First-principles data

Calculations on HfCo<sub>4</sub>Zn [No. 216] with r2SCAN yield a number of 5d electrons per hafnium atom in filled states of 3.5, a band center ε_5d − E<sub>F</sub> of occupied Hf states of -2.91 eV, a number of 3d electrons per cobalt atom in filled states of 7.8, a band center ε_3d − E<sub>F</sub> of occupied Co states of -2.74 eV, a number of 3d electrons per zinc atom in filled states of 9.9 and a band center ε_3d − E<sub>F</sub> of occupied Zn states of -7.47 eV.
Calculations on HgSnSTe [No. 10] with PBEsol yield a mean atomic volume of 25.3 Å^3/atom.
Calculations on VCr2C [Cmcm] with r2SCAN yield a reflectance at 450 nm of 57 %, a reflectance at 550 nm of 57 %, a reflectance at 633 nm of 59 % and a reflectance at 650 nm of 59 %.
Calculations on Mg<sub>8</sub>In<sub>2</sub>Sb [No. 12] with r2SCAN yield a volume-normalised absorption cross-section of a small spherical particle in water over 400–700 nm of 8.2 μm²/μm³ and a volume-normalised absorption cross-section of a small spherical particle in water over 700–1350 nm of 2.2 μm²/μm³.
Calculations on Li<sub>8</sub>Cd<sub>2</sub>As<sub>2</sub>Se<sub>3</sub> [No. 166] with r2SCAN+rVV10 yield a computed E<sub>gap</sub> of 1.55 eV.
With HSE06 + spin-orbit coupling, we obtain for a gallium arsenide/aluminum arsenide heterostructure, (001) orientation, at the in-plane lattice constant of GaAs a band offset CBM(AlAs) − CBM(GaAs) of 0.0801 eV, a band offset VBM(GaAs) − VBM(AlAs) of 0.587 eV, a computed energy gap of GaAs of 1.30 eV and a computed energy gap of AlAs of 1.97 eV. Measurements on the interface of AlAs with GaAs find a valence band offset of 0.55 eV (GaAs's edge is the higher, at Γ point). Measurements on the interface of GaAs with AlAs find a conduction band offset of 0.29 eV (AlAs's edge is the higher, 300 K).
Calculations on FeGe2 [I4/mcm] (-0.75% uniaxial strain along [001]) with PET-OMat-S (machine-learned potential) yield a mean atomic volume of 14.5 Å^3/atom.
Calculations on YNi<sub>2</sub>Cu<sub>3</sub> [No. 191] with r2SCAN yield a bulk resistivity at room temperature of 9.5 μΩ-cm.